r2SCAN+rVV10 predicts that C10H12AgN5O3 (C2/c) has a ⟨q_Bader⟩(Ag) of 0.59 e, a ⟨q_Bader⟩(C) of 0.31 e, a ⟨q_Bader⟩(O) of -0.59 e, a ⟨q_Bader⟩(N) of -0.88 e and a ⟨q_Bader⟩(H) of 0.21 e. HSE predicts that C4H16B10 (C2/c) has a calculated minimum direct band gap of 7.10 eV and a calculated energy gap including spin-orbit interaction of 7.10 eV. r²SCAN gives BaCo2Ge2 (Fddd) a net magnetic moment μ of 0.0 μB/atom. r²SCAN predicts that LaPdPtSi2 (P4/nmm) has an imaginary part of the interband dielectric function at 0.5 eV of 52, an imaginary part of the interband dielectric function at 0.75 eV of 42, an imaginary part of the interband dielectric function at 1 eV of 36, an imaginary part of the interband dielectric function at 1.25 eV of 22, an imaginary part of the interband dielectric function at 1.5 eV of 15 and an imaginary part of the interband dielectric function at 2 eV of 11. r²SCAN gives HgGa4As4Se (R3m) (remark: without LO-TO splitting) a highest optical phonon frequency at Γ of 274 cm^-1. r²SCAN predicts that the ThFe5 (10-11) surface (P6/mmm) (terminated by a half layer of Fe, with Fe and ThFe2 beneath) has an isotropic part of the surface stress tensor (positive for tension) of 0.9 N/m. r²SCAN gives Pt3Zn2 (P4/mmm) a ħω_p (intraband, unscreened) of 6.55 eV, a smallest principal Drude plasma energy ħω_p of 5.71 eV, a −ε1/ε2 at 633 nm of 0.43, a solar absorptivity of the opaque material of 31 %, a luminous transmittance of a 10 nm thick film of 27 % and a width of the energy range where the principal components of Re ε differ in sign of 0.00 eV. r²SCAN gives AgZn2Al (R-3m) a ρλ figure of merit along the worst transport axis of 11.3 ×10⁻¹⁶ Ω m². r²SCAN predicts that V5SiC2 (Cmcm) has a modulus of rigidity of 143 GPa and an elastic modulus of 355 GPa. r²SCAN predicts that CuAuZn5 (Imma) has a L* value of 87, a CIELAB a* of -2, a b* coordinate in CIELAB colour space of 1 and a CIELAB chroma of 2. r2SCAN+rVV10 with dielectric-dependent hybrid r2SCAN band edges predicts that cubic GaAs(100) on tetragonal InGaP2(001) [zincblende (100)], coincidence cell 4 (remark: not checked against measurements) has a VBO (film relative to the substrate) of 0.36 eV and a CBO (film relative to the substrate) of -0.19 eV. Measurements on the interface of GaAs with Ga0.5In0.5P find a valence band offset of 0.3 eV (GaAs's edge is the higher, lattice-matched) and a conduction band offset of 108 meV (Ga0.5In0.5P's edge is the higher, composition x about 0.5, internal photoemission). HSE predicts that a configurationally random alloy of CuAl(S1−xSex)2 (x = 0.625) (I-42d) has a calculated bandgap energy of 2.6 eV. r2SCAN+rVV10 gives AgInI4 (I-4) an energy above the ground-state hull of 0.0 meV per atom, a cohesive energy of 2.44 eV atom⁻¹, a ρ of 5.05 g/cm³ and a spin-orbit-corrected formation energy per atom of -0.490 eV atom⁻¹. r²SCAN predicts that magnesium orthogermanate (Mg2GeO4) (Imma) has an energy above the ground-state hull of 52 meV per atom, a cohesive energy of 5.18 eV atom⁻¹ and a ρ of 4.26 g/cm³. In experiments on Mg2GeO4 (olivine, Pnma), the density is 4.029 g/cm³ (single crystal, 298 K). r²SCAN predicts that the La3MnAlS7 (10-10) surface (P63) (terminated by a half layer of Mn, with S beneath) has a μ_loc (topmost Mn atoms) of 3.96 μ_B. rev-vdW-DF2 gives a slab cut parallel to the (110) plane of YPd2Sn (about 7 Å thick, with Ni for the outermost Pd) a N(E) within ~0.2 eV of EF of 0.524 states/eV per atom. GGA-PBEsol gives V5W3Pd4 (Imm2) a wavenumber of the lowest-lying optical phonon at the Brillouin zone centre (negative if imaginary) of 78.06 cm^-1. HSE predicts that Cs3Ho3NpS8 (R-3m) (remark: 4f levels left out) has a calculated bandgap energy of 2.8 eV. r²SCAN predicts that calcium-ferrite-type CaGa2O4 (Pnma) (at 300 K) has a third- to second-order force ratio F3/F2 in percent at classical thermal displacements of 14, a 4ph percentage of the scattering rate of heat-carrying modes of 4 and a Wigner coherence term as a percentage of total κL of 9. r2SCAN+rVV10 gives a TiSi2(010) (Cmcm)/cubic MgAg(110) stack an ideal work of separation (W_sep) of 1.98 J/m^2, a shortest film–substrate distance of 2.54 Å and a contact potential Vc of 0.0814 eV. r²SCAN predicts that CrFe2Pt (P4/mmm) has a Cr spin moment magnitude (with SOC) of 3.20 μ_B, a Fe spin moment magnitude (with SOC) of 2.79 μ_B and a net spin magnetisation including spin-orbit coupling of 1.94 μB per formula unit. WC predicts that Be2Ge2P3As (C2) has an average electron effective mass of 0.35 m_0. PBEsol on HSE06 bands+SOC gives ordered CdSe0.5Te0.5 (R3m) a hole mobility in the ab plane at room temperature of 160.0 cm²/(V s), a μh (∥ c, 300 K) of 27.82 cm²/(V s), a hole mobility parallel to the applied stress at room temperature of 27.82 cm²/(V s) and a μp (⊥ stress, avg., 300 K) of 160.0 cm²/(V s). r2SCAN+rVV10 predicts that HgCd3Te4 (P-43m) has a net magnetic moment μ of 0.0 μB/atom. r2SCAN with HSE06 band edges gives N_O in PZT 80/20 (Pb5Zr4TiO15) (Cm) (site 2a at 0.4 0 0.42) an E_ZPL (electron capture, initial charge 0) of 2.75 eV, a Franck-Condon shift dFC for capture of an electron by a center of charge 0 of 1.01 eV, a mean phonon energy of the q → q − 1 electron-capture transition with q = 0 of 55 meV, a classical electron capture barrier for charge state 0 of 0.76 eV, a peak photon energy emitted if electron capture by the 0 charge state is radiative of 1.74 eV and a photoluminescence linewidth at room temperature for recombination of a conduction-band electron with the defect in charge state 0 of 0.63 eV. r2SCAN+U gives NbVO4 (C2/m) a single-crystal elastic constant C11 of 273 GPa, a single-crystal elastic constant C12 of 137 GPa, a single-crystal elastic constant C13 of 108 GPa, a single-crystal elastic constant C22 of 352 GPa, a single-crystal elastic constant C23 of 97.7 GPa and a single-crystal elastic constant C33 of 300 GPa. r2SCAN+rVV10 with HSE06 band edges predicts that H on Se's site in 2H-WSe2 (P63/mmc) has a zero-phonon line energy E_ZPL for capture of a hole by the defect with charge -1 of 1.01 eV, a reorganisation energy λ for hole capture by a centre of charge -1 of 0.19 eV, an average phonon energy for hole capture in charge state -1 of 55 meV, a classical barrier for nonradiative hole capture in charge state -1 of 0.91 eV, a peak photon energy emitted if hole capture by the -1 charge state is radiative of 0.82 eV and a PL FWHM (300 K, hole capture, initial charge -1) of 0.27 eV. r²SCAN gives Ni2Pd8Al (C2/m) a nickel 3d occupation number per atom of 8.6, an occupied Ni 3d band centre relative to EF of -2.21 eV, a palladium 4d occupation number per atom of 9.3, an occupied Pd 4d band centre relative to EF of -2.82 eV, an aluminum 3p occupation number per atom of 2.0 and an occupied Al 3p band centre relative to EF of -3.92 eV. r2SCAN+U predicts that Na5MnO4 (Pmn21) has a Na RMS displacement per axis at 298 K of 0.119 Å, a Mn RMS displacement per axis at 298 K of 0.082 Å and an O RMS displacement per axis at 298 K of 0.100 Å. r²SCAN gives SrPbGeO5 (C2/c) an energy above the ground-state hull of 0.0 meV per atom, a cohesive energy of 4.79 eV atom⁻¹, a ρ of 6.46 g/cm³ and a spin-orbit-corrected formation energy per atom of -1.920 eV atom⁻¹. GGA-PBEsol gives In2Ga3P3Sb2 (R3m) a wavenumber of the lowest-lying optical phonon at the Brillouin zone centre (negative if imaginary) of 26.54 cm^-1. r²SCAN gives iron diboride (FeB2) (Pmmn) a net magnetic moment μ of 0.0 μB/atom.